DFT results

compound; symmetry; method; unit cell volume (8 atoms) [Å³]
TaAu3Te4; P-43m; r2SCAN; 248.2